crystal; symmetry; method; result
BaInSn2; Pnma; DFT-r2SCAN; "Sn 5s electron count per atom (filled states) 1.5; occupied Sn 5s band centre relative to EF -7.49 eV; Sn 5p electron count per atom (filled states) 2.9; occupied Sn 5p band centre relative to EF -2.83 eV"
Sn2Pd9Te; P4/mmm, tetragonal; DFT-r2SCAN; "Pd 4d electron count per atom (filled states) 9.4; occupied Pd 4d band centre relative to EF -2.93 eV; Sn 5s electron count per atom (filled states) 1.4; occupied Sn 5s band centre relative to EF -7.92 eV; Sn 5p electron count per atom (filled states) 2.4; occupied Sn 5p band centre relative to EF -4.52 eV"
ZnAu4Ca2Ge3; P-4m2, tetragonal; DFT-r2SCAN; "Au 5d electron count per atom (filled states) 9.6; occupied Au 5d band centre relative to EF -5.23 eV; Zn 3d electron count per atom (filled states) 10; occupied Zn 3d band centre relative to EF -7.65 eV; Ge 4s electron count per atom (filled states) 1.7; occupied Ge 4s band centre relative to EF -8.81 eV"
Al2Au9Ca; I41/amd, tetragonal; DFT-r2SCAN; "Au 5d electron count per atom (filled states) 9.7; occupied Au 5d band centre relative to EF -4.86 eV; Al 3p electron count per atom (filled states) 2.6; occupied Al 3p band centre relative to EF -4.43 eV"
In2Pd8Hf; C2/m, monoclinic; DFT-r2SCAN; "Hf 5d electron count per atom (filled states) 2.6; occupied Hf 5d band centre relative to EF -3.26 eV; Pd 4d electron count per atom (filled states) 9.3; occupied Pd 4d band centre relative to EF -2.92 eV; In 5s electron count per atom (filled states) 1.1; occupied In 5s band centre relative to EF -6.37 eV"
Nb3BaO7N; Cm, monoclinic; DFT-r2SCAN; "Ba 5p electron count per atom (filled states) 5.9; normalized first moment of the occupied Ba 5p projected density of states about the VBM -11.51 eV; Nb 4d electron count per atom (filled states) 2.6; normalized first moment of the occupied Nb 4d projected density of states about the VBM -4.24 eV; O 2p electron count per atom (filled states) 4.9; normalized first moment of the occupied O 2p projected density of states about the VBM -3.36 eV"
CuAu-I ordered In0.5Ga0.5As; -; r2SCAN+rVV10; "In 5s electron count per atom (filled states) 1.0; normalized first moment of the occupied In 5s projected density of states about the VBM -5.98 eV; In 5p electron count per atom (filled states) 1.7; Ga 4s electron count per atom (filled states) 1.1; normalized first moment of the occupied Ga 4s projected density of states about the VBM -7.03 eV; Ga 4p electron count per atom (filled states) 1.8"
La2RhGa4Sn2; I4/mmm; DFT-r2SCAN; "Ga 4s electron count per atom (filled states) 1.2; occupied Ga 4s band centre relative to EF -6.26 eV; Ga 4p electron count per atom (filled states) 1.9; occupied Ga 4p band centre relative to EF -3.15 eV; Sn 5s electron count per atom (filled states) 1.2; occupied Sn 5s band centre relative to EF -7.75 eV"
Ga5CuMo2; Cmmm, orthorhombic; DFT-r2SCAN; "Ga 4p electron count per atom (filled states) 2.1; occupied Ga 4p band centre relative to EF -4.42 eV"
Zn2Ag4Zr3; Cccm, orthorhombic; DFT-r2SCAN; "Zr 4d electron count per atom (filled states) 3.4; occupied Zr 4d band centre relative to EF -1.89 eV; Ag 4d electron count per atom (filled states) 9.7; occupied Ag 4d band centre relative to EF -5.42 eV; Zn 3d electron count per atom (filled states) 10; occupied Zn 3d band centre relative to EF -7.55 eV"
AcCeK2O4; P2/m, monoclinic; r2SCAN+U; "K 3p electron count per atom (filled states) 5.9; normalized first moment of the occupied K 3p projected density of states about the VBM -15.21 eV; Ce 5d electron count per atom (filled states) 1.2; normalized first moment of the occupied Ce 5d projected density of states about the VBM -4.09 eV; Ce 4f electron count per atom (filled states) 1.2; normalized first moment of the occupied Ce 4f projected density of states about the VBM -0.36 eV"
ZnRh4Ni5; C2/m, monoclinic; DFT-r2SCAN; "Ni 3d electron count per atom (filled states) 8.7; occupied Ni 3d band centre relative to EF -2.16 eV; Rh 4d electron count per atom (filled states) 8.4; occupied Rh 4d band centre relative to EF -2.87 eV; Zn 3d electron count per atom (filled states) 10; occupied Zn 3d band centre relative to EF -7.24 eV"
YbAgGa2; Pnma; DFT-r2SCAN; "Ga 4s electron count per atom (filled states) 1.0; occupied Ga 4s band centre relative to EF -6.61 eV; Ga 4p electron count per atom (filled states) 2.2; occupied Ga 4p band centre relative to EF -2.95 eV"
Mg2NiSbO6; P21/m; r2SCAN+U; "Ni 3d electron count per atom (filled states) 8.0; normalized first moment of the occupied Ni 3d projected density of states about the VBM -3.23 eV; Sb 5s electron count per atom (filled states) 0.6; normalized first moment of the occupied Sb 5s projected density of states about the VBM -8.37 eV; Sb 5p electron count per atom (filled states) 1.1; normalized first moment of the occupied Sb 5p projected density of states about the VBM -5.09 eV"
Cu4Sn2S5; R-3m; DFT-r2SCAN; "Cu 3d electron count per atom (filled states) 9.6; occupied Cu 3d band centre relative to EF -2.27 eV; Sn 5s electron count per atom (filled states) 1.9; occupied Sn 5s band centre relative to EF -5.96 eV; Sn 5p electron count per atom (filled states) 1.7; S 3p electron count per atom (filled states) 4.8"
Rb2GeSi3O9; P63/m; DFT-r2SCAN; "Rb 4p electron count per atom (filled states) 6.0; normalized first moment of the occupied Rb 4p projected density of states about the VBM -8.70 eV; Ge 4s electron count per atom (filled states) 0.6; normalized first moment of the occupied Ge 4s projected density of states about the VBM -8.49 eV; Ge 4p electron count per atom (filled states) 1.0; normalized first moment of the occupied Ge 4p projected density of states about the VBM -5.30 eV"
C12H11Cl2HgNO3; P-1, triclinic; r2SCAN+rVV10; "N 2p electron count per atom (filled states) 3.6; normalized first moment of the occupied N 2p projected density of states about the VBM -4.33 eV; H 1s electron count per atom (filled states) 0.7; normalized first moment of the occupied H 1s projected density of states about the VBM -5.73 eV; Hg 5d electron count per atom (filled states) 9.9; normalized first moment of the occupied Hg 5d projected density of states about the VBM -5.71 eV"
ErCsSe2; R-3m, rhombohedral; r2SCAN+rVV10; "Cs 5p electron count per atom (filled states) 6.0; normalized first moment of the occupied Cs 5p projected density of states about the VBM -8.41 eV; Er 5d electron count per atom (filled states) 1.8; Se 4p electron count per atom (filled states) 4.9; normalized first moment of the occupied Se 4p projected density of states about the VBM -1.58 eV"
barite-type europium(II) sulfate; -; DFT-r2SCAN; "O 2p electron count per atom (filled states) 4.6; normalized first moment of the occupied O 2p projected density of states about the VBM -7.27 eV"
Cu4ZrSc2Si4; Immm, orthorhombic; DFT-r2SCAN; "Si 3p electron count per atom (filled states) 3.4; occupied Si 3p band centre relative to EF -3.68 eV"
ThB2O5; C2/c; DFT-r2SCAN; "O 2p electron count per atom (filled states) 4.8; normalized first moment of the occupied O 2p projected density of states about the VBM -2.61 eV"
NiFe4Hf5; P4/mmm, tetragonal; DFT-r2SCAN; "Hf 5d electron count per atom (filled states) 3.1; occupied Hf 5d band centre relative to EF -2.47 eV; Fe 3d electron count per atom (filled states) 6.9; occupied Fe 3d band centre relative to EF -1.66 eV; Ni 3d electron count per atom (filled states) 8.8; occupied Ni 3d band centre relative to EF -2.51 eV"
Hf2NiPd3; P4mm; DFT-r2SCAN; "Hf 5d electron count per atom (filled states) 2.9; occupied Hf 5d band centre relative to EF -2.59 eV; Ni 3d electron count per atom (filled states) 8.9; occupied Ni 3d band centre relative to EF -1.34 eV; Pd 4d electron count per atom (filled states) 9.2; occupied Pd 4d band centre relative to EF -3.30 eV"
VCaRbS4; P21/m, monoclinic; r2SCAN+rVV10; "Rb 4p electron count per atom (filled states) 6.0; normalized first moment of the occupied Rb 4p projected density of states about the VBM -9.86 eV; V 3d electron count per atom (filled states) 3.7; normalized first moment of the occupied V 3d projected density of states about the VBM -2.37 eV; S 3p electron count per atom (filled states) 4.8; normalized first moment of the occupied S 3p projected density of states about the VBM -1.84 eV"
ZnCoSc2C; P4/mmm, tetragonal; DFT-r2SCAN; "C 2p electron count per atom (filled states) 3.5; occupied C 2p band centre relative to EF -4.04 eV"
AlCu2Ni4; P21/m, monoclinic; DFT-r2SCAN; "Ni 3d electron count per atom (filled states) 8.9; occupied Ni 3d band centre relative to EF -1.82 eV; Cu 3d electron count per atom (filled states) 9.7; occupied Cu 3d band centre relative to EF -3.25 eV; Al 3p electron count per atom (filled states) 2.6; occupied Al 3p band centre relative to EF -4.26 eV"
Sc2NiPtGa4; Amm2; DFT-r2SCAN; "Sc 3d electron count per atom (filled states) 1.8; occupied Sc 3d band centre relative to EF -2.09 eV; Ni 3d electron count per atom (filled states) 8.9; occupied Ni 3d band centre relative to EF -1.97 eV; Pt 5d electron count per atom (filled states) 8.9; occupied Pt 5d band centre relative to EF -4.09 eV"
Ra2PtPuO6; Fm-3m; r2SCAN+U; "O 2p electron count per atom (filled states) 5.0; normalized first moment of the occupied O 2p projected density of states about the VBM -2.95 eV"
GaInZnTe3S; P1, triclinic; r2SCAN+rVV10; "Zn 3d electron count per atom (filled states) 10; normalized first moment of the occupied Zn 3d projected density of states about the VBM -6.77 eV; In 5s electron count per atom (filled states) 1.1; normalized first moment of the occupied In 5s projected density of states about the VBM -6.02 eV; In 5p electron count per atom (filled states) 1.7; Ga 4s electron count per atom (filled states) 1.1"
GdNa3Br6; P21/c, monoclinic; r2SCAN+rVV10; "Gd 5d electron count per atom (filled states) 1.7; Gd 4f electron count per atom (filled states) 7.1; normalized first moment of the occupied Gd 4f projected density of states about the VBM -3.65 eV; Br 4p electron count per atom (filled states) 5.5; normalized first moment of the occupied Br 4p projected density of states about the VBM -1.19 eV"
LaCoGa4; Pmma; DFT-r2SCAN; "Ga 4s electron count per atom (filled states) 1.1; occupied Ga 4s band centre relative to EF -6.67 eV; Ga 4p electron count per atom (filled states) 2.0; occupied Ga 4p band centre relative to EF -3.75 eV"
FeCoIrZn; F-43m; DFT-r2SCAN; "Fe 3d electron count per atom (filled states) 6.6; occupied Fe 3d band centre relative to EF -3.16 eV; Co 3d electron count per atom (filled states) 7.9; occupied Co 3d band centre relative to EF -2.01 eV; Ir 5d electron count per atom (filled states) 8.4; occupied Ir 5d band centre relative to EF -2.85 eV"